First-principles data

r2SCAN meta-GGA predicts that beta-TeO3 has a one-dimensional √⟨u²⟩ for O at 0 K of 5.3 pm, a one-dimensional √⟨u²⟩ for O at room temperature of 7.3 pm, a one-dimensional √⟨u²⟩ for Te at 0 K of 2.6 pm and a one-dimensional √⟨u²⟩ for Te at room temperature of 4.7 pm.

r2SCAN meta-GGA gives Al7BN8 (Cm, #8) a one-dimensional √⟨u²⟩ for B at 0 K of 5.5 pm, a one-dimensional √⟨u²⟩ for B at room temperature of 6.4 pm, a one-dimensional √⟨u²⟩ for N at 0 K of 4.7 pm, a one-dimensional √⟨u²⟩ for N at room temperature of 5.7 pm, a one-dimensional √⟨u²⟩ for Al at 0 K of 4.1 pm and a one-dimensional √⟨u²⟩ for Al at room temperature of 5.4 pm.

r2SCAN meta-GGA predicts that Cd4TeSe3 (P-43m) has a one-dimensional √⟨u²⟩ for Se at 0 K of 4.6 pm, a one-dimensional √⟨u²⟩ for Se at room temperature of 12.7 pm, a one-dimensional √⟨u²⟩ for Cd at 0 K of 4.8 pm, a one-dimensional √⟨u²⟩ for Cd at room temperature of 14.7 pm, a one-dimensional √⟨u²⟩ for Te at 0 K of 4.2 pm and a one-dimensional √⟨u²⟩ for Te at room temperature of 12.8 pm.